C16H20Cl2FeMnN6O2 (P-1)
functional: r2SCAN+rVV10
Curie Weiss temperature: -1.9 K

Ti2MnTe6 (C2/m), 2D slab, 2 layers
functional: rVV10
cleavage energy: 0.47 J/m2

FrCm(SeO4)2 (P-3)
functional: DFT-r2SCAN
electrons per atom (filled shells, O 2p): 4.9
band centre from the valence band top (filled shells, O 2p): -2.59 eV

CuFeS2 (I-42d), (110) surface, ending in CuFeS2 over CuFeS2, from the bulk band edges
functional: DFT-r2SCAN
surface ionization energy: 6.05 eV

Ba2CaFeV2F14 (C2/c)
functional: r2SCAN+U shifted to the HSE06 gap
refractive index at long wavelengths: 1.56
electronic permittivity: 2.45
refractive index at 589 nm: 1.59
birefringence at long wavelengths: 0.007
birefringence at 589 nm: 0.013
onset of direct absorption at 1 per μm: 2.47 eV

MnNiP6 (C2/m)
functional: DFT-r2SCAN
electrons per atom (filled shells, Mn 3d): 6.0
band centre from the Fermi level (filled shells, Mn 3d): -2.05 eV
electrons per atom (filled shells, Ni 3d): 8.7
band centre from the Fermi level (filled shells, Ni 3d): -3.35 eV
electrons per atom (filled shells, P 3p): 3.4
band centre from the Fermi level (filled shells, P 3p): -4.42 eV

HfZrSe3Te (P3m1)
functional: DFT-r2SCAN
density of states within about 0.2 eV of the Fermi level: 0.138 states/eV per atom

AcTe3 (Cmcm)
functional: r2SCAN+rVV10
shear modulus: 23 GPa
Young's modulus: 57 GPa

Y3CuGeS7 (P6_3), N_S defect, site 2b at 1/3 2/3 0.79
functional: r2SCAN with HSE06 band edges
remark: further charges may be stable
transition level above valence band (0/-1): 0.75 eV
transition level below conduction band (0/-1): 2.11 eV

non-crystalline Al2O3-HfO2-ZrO2-La2O3 (16.7 mol% HfO2, 16.7 mol% ZrO2 and 4.2 mol% La2O3, balance Al2O3)
functional: r2SCAN+rVV10
remark: a learned potential made the glass
density: 4.41 g/cm³

ScTaP2 (R3m)
functional: DFT-r2SCAN
colour CIELAB (L*): 74
colour CIELAB (a*): 1
colour CIELAB (b*): 6
colour CIELAB (C*): 6

ordered GeS0.5Te0.5(11-20) (R3m), 6.0 Å film
functional: DFT-HSE06
calculated smallest direct gap: 0.954 eV

Ni3P2 (P-4m2), on the lattice of Rh3P2
functional: HSEsol+SOC
density of states within about 0.2 eV of the Fermi level: 0.456 states/eV per atom

LiRuIn2(111) (Fm-3m), outermost layer Li, subsurface In and, on the other side, outermost layer In, subsurface Ru
functional: DFT-r2SCAN
mean surface energy: 0.97 J/m²
mean tensile surface stress averaged over directions: 1.6 N/m

ZrMn6Ga2Sn4(20-21) (P6/mmm)
functional: DFT-r2SCAN
surface energy: 1.07 J/m2

Sc11Nb3O24 (P1), Fe_Sc defect, site 1a at 0.53 0.28 0.18, in the growth that favours it most
functional: r2SCAN with HSE06 band edges
remark: further charges may be stable
formation energy with Fermi level at valence band top (charge -3): 13.17 eV